First-principles data

Task: estimate the BEEF-vdW result for delta′-NbN (P6₃/mmc, hexagonal).
Answer: unit cell volume (Z = 2) 43.10 Å³

Task: estimate the r2SCAN+U result for Co₃LiO₅ (P1̄, triclinic).
Answer: unit cell volume 160.2 Å³, number of atoms in the cell 18 and volume per atom 8.900 Å³

Task: estimate the PBEsol result for KCsTeSe (P3m1, trigonal).
Answer: unit cell volume 167.8 Å³ and number of formula units Z 1

Task: estimate the PET-OMAD-S (machine-learned potential) result for PbCa₂O₄ (Pbam, orthorhombic).
Answer: unit cell volume 191.6 Å³, number of atoms in the cell 14 and volume per atom 13.68 Å³

Task: estimate the r2SCAN result for Ni₃RuY₄ (P4/mmm, tetragonal).
Answer: unit cell volume (Z = 1) 153.9 Å³

Q: What does HSE06 give for Al₂Nd₂SrO₇ (I4/mmm, tetragonal)?
A: The unit cell volume (24 atoms) is 279.1 Å³ and the volume per atom is 11.63 Å³.

Task: estimate the PBEsol result for MoTiSeS (P3m1, trigonal).
Answer: unit cell volume 60.70 Å³ and number of formula units Z 1

Q: What does SevenNet-l3i5 (machine-learned potential) give for NaLaSeSO₈ (P3m1, trigonal)?
A: The unit cell volume is 189.6 Å³ and the number of atoms in the cell is 12.

Task: estimate the GFN1-xTB (tight binding) result for Ga5InAs6 (P3m1).
Answer: unit cell volume (12 atoms) 291.0 Å³

Q: What does HSE06 give for Hf₂Ca₃O₇ (I4/mmm, tetragonal)?
A: The unit cell volume (24 atoms) is 334.0 Å³.

Q: What does r2SCAN give for Bi₂SiO₅ (Cmc2₁, orthorhombic)?
A: The unit cell volume (32 atoms) is 447.0 Å³ and the volume per atom is 13.97 Å³.

Task: estimate the PW91 result for cubic perovskite ZrPbO₃.
Answer: unit cell volume 72.62 Å³, number of atoms in the cell 5 and volume per atom 14.52 Å³